First-principles data

Compound  Symmetry  Functional  Result
Mg$_2$Cu$_9$In  R$\bar{3}$m  r2SCAN  cell volume V (hexagonal axes) 499.3 Å³; number of formula units Z 3; volume per atom 13.87 Å³
Ru$_3$Ir$_2$Co  P$\bar{3}$m1  PET-OMat-S (machine-learned potential)  cell volume 81.90 Å³; number of formula units Z 1
CdHg4Se2STe2  Cm  B3LYP  conventional cell volume 656.3 Å³; number of atoms in the cell 20
Ir3As2P4  P21/c  r2SCAN  unit-cell volume 577.4 Å³; number of formula units Z 4
MoSeTe  R3m  PBE+D3(BJ)  cell volume (hexagonal axes, Z = 3) 196.0 Å³; volume per atom 21.77 Å³
shannonite (dilead oxycarbonate)  -  r2SCAN  unit cell volume 450.8 Å³; number of atoms in the cell 28; volume per atom 16.10 Å³
ScPd$_8$  C2/m  PBEsol  unit cell volume (Z = 2) 267.8 Å³
CaY2Mg3  P4/mmm  r2SCAN  unit cell volume 173.3 Å³; number of formula units Z 1
ReSSe  P$\bar{3}$m1  rev-vdW-DF2  volume of the unit cell 111.1 Å³; number of atoms in the cell 6
ThSn$_2$O$_4$  I4/mmm  r2SCAN+rVV10  unit cell volume 228.9 Å³; number of formula units Z 2
CaY2HfO6  R3  HSE06  conventional cell volume (hexagonal axes) 416.7 Å³; number of atoms in the cell 30; volume per atom 13.89 Å³
Li$_2$HgGeS$_2$Se$_2$  C2  PBEsol  unit cell volume 358.1 Å³; number of atoms in the cell 16; volume per atom 22.38 Å³
β-quartz silica  -  SevenNet-0 (machine-learned potential)  unit cell volume 126.2 Å³; number of formula units Z 3
RhAgPtNiAl4  Pmmm  PBEsol  unit cell volume (Z = 1) 109.9 Å³; volume per atom 13.74 Å³
BaMgPF  P4/nmm  PBEsol  cell volume V (8 atoms) 172.3 Å³
Rb2TeBr4I2  C2/m  r2SCAN  unit cell volume (18 atoms) 707.8 Å³; volume per atom 39.32 Å³
Y$_2$CoAuO$_6$  R$\bar{3}$  PET-OMat-S (machine-learned potential)  conventional cell volume (hexagonal axes) 366.5 Å³; number of formula units Z 3
BaSr$_3$O$_4$  Cmmm  HSE06  unit cell volume 291.1 Å³; number of atoms in the cell 16; volume per atom 18.19 Å³
La$_2$Ru$_2$GeSi  P4mm  HSE06  volume of the conventional unit cell 131.0 Å³; number of formula units Z 1
Ti$_2$ZnN  Cmcm  r2SCAN+rVV10  unit cell volume (16 atoms) 199.8 Å³
orthorhombic InGaAl3P5  No. 44  r2SCAN  conventional cell volume (20 atoms) 428.9 Å³
Ir$_3$Ag$_2$Cu$_2$  I4mm  PBEsol  unit cell volume (Z = 2) 197.2 Å³
cubic Cs2KRhH6  Fm-3m  r2SCAN+rVV10  cell volume V (40 atoms) 672.9 Å³
BaSr$_2$Pb$_3$Se$_5$S  P1  HSE06  unit cell volume (Z = 1) 368.1 Å³